First-principles data

r2SCAN with HSE06 band edges gives a substitutional Nb impurity at the Ti site (NbTi) in TiSnO₄ (I4₁md) (remark: further charges may be stable) a dFC (hole capture, initial charge state 0) of 0.73 eV, an average phonon energy for hole capture in charge state 0 of 81 meV, a lower bound on the Huang–Rhys factor S for hole capture in charge state 0 of 9.0, a luminescence band maximum for radiative capture of a hole by the defect with charge 0 of 2.36 eV and a full width at half maximum of the emission band at 300 K for hole capture at charge 0 of 0.60 eV.